Task: estimate the r2SCAN with HSE06 band edges result for B4C [Cm].
Answer: p-type pinning level above the valence band edge -0.58 eV and n-type doping limit below the CBM 2.33 eV

Q: What does r2SCAN with HSE06 band edges give for trigonal AgScSe$_{2}$ [P$\bar{3}$m1]?
A: The p-type pinning level above the valence band edge is -0.12 eV and the n-type doping limit below the CBM is 0.96 eV.